DFT results

Task: estimate the r²SCAN result for Au1 Ga12 La4 in No. 229.
Answer: interband ε2 (0.5 eV) 96, interband ε2 (0.75 eV) 77, interband ε2 (1 eV) 49, interband ε2 (1.25 eV) 46, interband ε2 (1.5 eV) 43 and interband ε2 (2 eV) 29

Task: estimate the r²SCAN result for YCo2Al10 in Cmcm.
Answer: interband ε2 (3 eV) 23 and interband ε2 (5 eV) 8.7

Task: estimate the r2SCAN+rVV10 result for As1 Br1 Ca1 Yb1 in No. 160.
Answer: interband ε2 (0.5 eV) 8.2, interband ε2 (0.75 eV) 5.4, interband ε2 (1 eV) 4.6, interband ε2 (1.25 eV) 2.7, interband ε2 (1.5 eV) 1.9 and interband ε2 (2 eV) 1.4

Q: What does r²SCAN give for Ca2 Ga4 Ir1 Zn3 in No. 115?
A: The interband ε2 (3 eV) is 11 and the interband ε2 (5 eV) is 6.4.